First-principles data

crystal	symmetry	theory	remark	result
Lu(SeO₃)F	P2₁/m, no. 11	HSE	-	computed minimum direct energy gap 5.41 eV; bandgap calculated with spin–orbit coupling (SOC) 5.27 eV
Pd₅Ge	Cmme, no. 67	WC	doubtful: it includes the strain energy of another functional's geometry	formation energy -0.3 eV/atom
LaPd3Rh4O12	Im-3	r²SCAN	metallic, and in good metals electrons carry most of the heat	Pugh's ratio B/G 2.67; longitudinal speed of sound 6.62 km/s; v_t 3.31 km/s; average speed of sound 3.71 km/s; T_D 499 K; minimum lattice thermal conductivity 1.5 W m⁻¹ K⁻¹
Ag2NiF4	Pbam	r²SCAN+U	-	vibrational Helmholtz energy A_vib at 50 K 39 meV atom⁻¹; vibrational Helmholtz energy A_vib at 100 K 35 meV atom⁻¹; vibrational Helmholtz energy A_vib at 200 K 17 meV atom⁻¹; vibrational Helmholtz energy A_vib at 298 K -10 meV atom⁻¹; vibrational Helmholtz energy A_vib at 600 K -136 meV atom⁻¹; vibrational Helmholtz energy A_vib at 1000 K -361 meV atom⁻¹